Calculated properties

When ErCo₂B₂(103) surface (No. 139) (spin-paired calculation) is calculated with DFT (r2SCAN), the work function is 3.97 eV.
We ran r²SCAN+rVV10 on Ba₃Sc₈In₃S₁₆(0001) surface (No. 166) and found that its work function is 3.85 eV.
We ran DFT (r2SCAN) on SrPtGe(100) surface (No. 198) (Ge-terminated, with Sr beneath) and found that its work function is 3.44 eV.
When the (001) surface of Ru2Sn3 (P-4c2) (ending in Ru over 2 Sn) is calculated with DFT (r2SCAN), the work function is 4.09 eV.
When ScMn₂B(010) surface (No. 63) is calculated with DFT (r2SCAN), the work function is 3.48 eV.
When Mg₂Ni₃Ga(0001) surface (No. 166) (Ga-terminated, with Mg beneath) is calculated with DFT (r2SCAN), the work function is 4.19 eV.
When Ge₂SnTe₄(110) surface (No. 12) (7.7 Å thick layer) is calculated with MS1, the work function is 4.65 eV.
When the (112) surface of TaSi (Cmcm) is calculated with DFT (r2SCAN), the work function is 4.58 eV.
When Fe₆Ga(001) surface (No. 12) is calculated with DFT (r2SCAN), the work function is 4.42 eV.
We ran DFT (r2SCAN) on the (100) surface of Ti3InN (Pm-3m) (ending in TiIn over Ti2N) and found that its work function is 4.08 eV.
We ran r²SCAN+rVV10 on MoPt2-type VNi₂(013) surface (spin-paired calculation) and found that its work function is 4.95 eV.
When BaMg₄Si₃(113) surface (No. 123) is calculated with DFT-PBEsol, the work function is 3.56 eV.